Simulation summary

Within DFT-HSE06, interstitial calcium (Ca_{i}) diffusion in hexagonal BN (q = +2) (remark: this method missed its lab check) is found to have an energy barrier for diffusion within the (0 0 1) plane of 0.45 eV.
Within DFT-r2SCAN, vacancy-assisted diffusion of substitutional chlorine on tellurium sites in CdTe (q = +3) (remark: The guest and the vacancy have formal charges of one sign, so they may repel, and be kept together only by the definition; The lowest form's or the saddle's largest moves, in the smaller cell and then in HSE06, add up to over 0.8 Å, so HSE06's value is less sure; this method missed its lab check) is found to have a migration barrier in all three dimensions of 1.09 eV.
Interstitial helium (He_{i}) diffusion in α-quartz SiO2 (q = 0) was studied in DFT-r2SCAN, where its migration barrier Em in the [0 0 1] direction equals 0.28 eV and its upper bound on the 3D migration barrier equals 0.47 eV.
Within RPA+ on HSE06's orbitals, Al migration by the interstitial mechanism in ZnTe (zinc-blende, charge +3) (remark: In r2SCAN a form with the displaced host atom further from the guest, or the host further rearranged, lies up to 0.5 eV below the lowest compact form; this method missed its lab check) is found to have a migration barrier in all three dimensions of 1.03 eV.
Hf migration by the vacancy mechanism in HfO2 (monoclinic, charge -4) was studied in DFT-HSE06 (remark: not checked against measurements), where its migration energy for a nearest-neighbour jump of 3.31 Å equals 2.25 eV.
Interstitial hafnium (Hf_{i}) diffusion in ordered zinc-blende In0.5Ga0.5As (q = +2) was studied in DFT-r2SCAN, where its energy barrier for diffusion within the (0 0 1) plane equals 1.11 eV.
Within RPA+ on HSE06's orbitals, interstitial nickel (Ni_{i}) diffusion in α-quartz GeO2 (q = +2, unpaired electrons: 2) (remark: this method missed its lab check) is found to have an activation energy for migration along [0 0 1] of 0.13 eV.
Within DFT-HSE06, interstitial copper (Cu_{i}) diffusion in zinc-blende BAs (q = +1) is found to have an energy barrier for three-dimensional migration of 1.20 eV.
Interstitial vanadium diffusion in AlAs (q = +2, unpaired electrons: 3) was studied in DFT-HSE06, where its energy barrier for three-dimensional migration equals 1.80 eV.
Within DFT-r2SCAN, vacancy-assisted diffusion of substitutional boron on yttrium sites in bixbyite Y2O3 (q = -3) is found to have an energy barrier for three-dimensional migration of 2.48 eV and a highest saddle-point energy for solute jumps of 2.45 eV.
Within DFT-HSE06, Be migration by the interstitial mechanism in Ga2O3 (β-phase, charge +2) (remark: this method missed its lab check) is found to have an activation energy for migration along [0 1 0] of 0.85 eV.
Within DFT-HSE06, migration of the oxygen vacancy in tetragonal SrTiO3 (q = +2) (remark: not checked against measurements) is found to have a migration energy for a nearest-neighbour jump of 2.77 Å of 0.45 eV.